crystal, space group, case, functional, median vg of heat-carrying phonons along the κ_max direction [km s⁻¹], median phonon scattering time for heat-carrying modes in the direction of best heat conduction [ps]
Rh3InSr2O8, "R3m, rhombohedral", at 300 K, r2SCAN meta-GGA, 2.1, 2.2
LaGaOSe2, Pca21, at 600 K, r2SCAN meta-GGA, 1.5, 7.6